compound	symmetry	system	theory	remark	result
Ge1 Mg2 P4 Sn1	I-4	point defect V(P)	r²SCAN with HSE06 band edges	-	transition level above valence band (+1/0) 0.87 eV; transition level below conduction band (+1/0) 1.40 eV; transition level above valence band (0/-1) 1.21 eV; transition level below conduction band (0/-1) 1.06 eV
Hf1 O4 Zr1	Pc	(Si(Hf) + Mg(Hf)) complex, chemically ordered alloy	HSE06 hybrid DFT	the host may rearrange around Mg_Hf–Si_Hf(0)	transition level above valence band (0/-2) 1.62 eV; transition level below conduction band (0/-2) 3.96 eV